Within r2SCAN+rVV10, C14H28N2O8 (space group P-1) is found to have an electron effective mass of 3.60 mₑ.
Within r2SCAN+U, monoclinic Ag2VO(P2O7) (space group No. 14) is found to have an electron effective mass of 15.00 mₑ.
Ca2CdZnTe4 (space group I-4) was studied in r2SCAN+D4, where its electron effective mass equals 0.27 mₑ.
Within GGA-PBEsol, Rb2PdBr2ClI (space group Amm2) is found to have an electron effective mass of 0.80 mₑ.
cubic TiAuAl (space group No. 216) was studied in LAK, where its electron effective mass equals 0.86 mₑ.
CTe2 (space group Pbcn) was studied in r2SCAN+D3(BJ) (remark: doubtful), where its electron effective mass equals 0.70 mₑ.
monoclinic Cs3La2CeTe6 (space group No. 12) was studied in r2SCAN+rVV10, where its electron effective mass equals 18.00 mₑ.
Within r²SCAN, orthorhombic CaSbF5 (space group No. 57) is found to have an electron effective mass of 0.91 mₑ.
Within mTASK, orthorhombic Pb3STe2 (space group No. 71) (remark: doubtful) is found to have an electron effective mass of 0.19 mₑ.
Within GGA-PBEsol, orthorhombic MgHgZnS3 (space group No. 44) is found to have an electron effective mass of 0.15 mₑ.
orthorhombic In2O3 (space group No. 60) was studied in GGA-PBEsol, where its electron effective mass equals 0.14 mₑ. When In2O3 (Ia-3) is measured, the electron mass is 0.3 m_e (density-of-states).
TiSnF6 (space group P2/c) was studied in r2SCAN+rVV10, where its electron effective mass equals 4.80 mₑ.
Within r2SCAN+rVV10, monoclinic C13H12O2S2 (space group No. 4) is found to have an electron effective mass of 11.00 mₑ.
tetragonal InTe was studied in HSE06+SOC, where its electron effective mass equals 0.22 mₑ. Experiment gives it an electron mass of 0.09 m_e (tetragonal).
Within HSE, monoclinic Mg5VO6 (space group No. 12) is found to have an electron effective mass of 0.36 mₑ.
orthorhombic Cs3Pt2O4 (space group No. 63) was studied in r²SCAN, where its electron effective mass equals 13.00 mₑ.